Simulation summary

Calculations on O₂RbSb (C2/c, No. 15) with DFT (PBEsol) yield a lowest q = 0 optical phonon frequency ν_opt (minus sign if imaginary) of 53.97 cm⁻¹, an average linear CTE at 300 K of 33.54 ×10⁻⁶ K⁻¹, a mode-averaged Grüneisen parameter at T = 300 K of 1.155, a Cp(300 K) of 88.32 J/(mol K) and an entropy S at T = 298.15 K of 126.44 J/(mol K). Calculations on Pd7Zn (Fm-3m) (on the lattice of Au7Zn) with PBEsol+DMFT yield a γ of 35.512 mJ/(mol K²). With r2SCAN meta-GGA, we obtain for RhPd4Pt15 (P4/mmm) an E_hull of 3 meV per atom, a cohesive energy of 5.38 eV/atom, a DOS at EF of 1.51 per eV per atom, a bare Sommerfeld coefficient of 71.2 mJ/(mol K²), a crystallographic density Dx of 18.94 g/cm^3 and a formation energy E_f calculated with spin–orbit coupling (SOC) of -0.033 eV/atom. Calculations on a-Nb₂₂.₆Bi₈.₄O₆₉ with r2SCAN+rVV10 (remark: a learned potential made the glass) yield a phonon entropy Sph (T = 300 K) of 2.62 k_B per atom and a zero-point energy of 66.8 meV per atom. With r2SCAN meta-GGA, we obtain for RuAuZn2 (P4/mmm) an E_hull of 67 meV per atom, a cohesive energy of 3.27 eV/atom, a DOS at EF of 0.56 per eV per atom, a bare Sommerfeld coefficient of 5.32 mJ/(mol K²), a crystallographic density Dx of 12.36 g/cm^3 and a formation energy E_f calculated with spin–orbit coupling (SOC) of -0.113 eV/atom. With r2SCAN meta-GGA, we obtain for Gd₃Ru₄Si₁₂ (Cmce, No. 64) an E_hull of 10 meV per atom, a cohesive energy of 5.55 eV/atom, a DOS at EF of 0.19 per eV per atom, a bare Sommerfeld coefficient of 8.4 mJ/(mol K²) and a crystallographic density Dx of 6.58 g/cm^3. With PBEsol+DMFT, we obtain for Co₃Cu (Imm2, No. 44) a γ of 70.36 mJ/(mol K²). With r2SCAN meta-GGA, we obtain for AgLa₂Mg₁₆ (R3m, No. 160) an E_hull of 22 meV per atom, a cohesive energy of 2.10 eV/atom, a DOS at EF of 0.48 per eV per atom, a bare Sommerfeld coefficient of 21.7 mJ/(mol K²) and a crystallographic density Dx of 2.79 g/cm^3. With r2SCAN meta-GGA, we obtain for NiScZr₂ (Cmcm, No. 63) an E_hull of 52 meV per atom, a cohesive energy of 5.23 eV/atom, a DOS at EF of 0.93 per eV per atom, a bare Sommerfeld coefficient of 8.76 mJ/(mol K²) and a crystallographic density Dx of 5.97 g/cm^3. Calculations on IrSrTi (P4/nmm, No. 129) with PBEsol+DMFT yield a γ of 8.985 mJ/(mol K²). Calculations on N₂Sn₅Sr₆ (Pmmn, No. 59) with r2SCAN meta-GGA yield an E_hull of 29 meV per atom, a cohesive energy of 3.55 eV/atom, a DOS at EF of 0.13 per eV per atom, a bare Sommerfeld coefficient of 4.0 mJ/(mol K²), a crystallographic density Dx of 4.92 g/cm^3 and a formation energy E_f calculated with spin–orbit coupling (SOC) of -0.735 eV/atom. Calculations on Co₂GaSc₃ (P4/mmm, No. 123) (-2.4% uniaxial deformation along [001]) with PBEsol+DMFT yield a γ of 17.658 mJ/(mol K²). With r2SCAN meta-GGA, we obtain for C₃Cu₂S₃ (P-1, No. 2) a vibrational entropy at 50 K of 21.6 J/(mol K), a vibrational entropy at 100 K of 57.6 J/(mol K), a vibrational entropy at 200 K of 121.6 J/(mol K), a vibrational entropy at 298 K of 172.0 J/(mol K), a vibrational entropy at 600 K of 281.6 J/(mol K) and a vibrational entropy at 1000 K of 374.4 J/(mol K). With r2SCAN meta-GGA, we obtain for Co₃Ni₃Ta₂ (Pmmm, No. 47) an E_hull of 35 meV per atom, a cohesive energy of 5.70 eV/atom, a DOS at EF of 0.53 per eV per atom, a bare Sommerfeld coefficient of 9.92 mJ/(mol K²), a crystallographic density Dx of 12.53 g/cm^3 and a formation energy E_f calculated with spin–orbit coupling (SOC) of -0.202 eV/atom. With r2SCAN meta-GGA, we obtain for Au₄La₃Zn₇ (C2/m, No. 12) an E_hull of 4 meV per atom, a cohesive energy of 3.13 eV/atom, a DOS at EF of 0.45 per eV per atom, a bare Sommerfeld coefficient of 14.8 mJ/(mol K²), a crystallographic density Dx of 9.83 g/cm^3 and a formation energy E_f calculated with spin–orbit coupling (SOC) of -0.594 eV/atom. With r2SCAN meta-GGA, we obtain for Mg4AuZn3 (R-3m) an E_hull of 78 meV per atom, a cohesive energy of 2.05 eV/atom, a DOS at EF of 0.29 per eV per atom, a bare Sommerfeld coefficient of 5.44 mJ/(mol K²), a crystallographic density Dx of 5.88 g/cm^3 and a formation energy E_f calculated with spin–orbit coupling (SOC) of -0.224 eV/atom.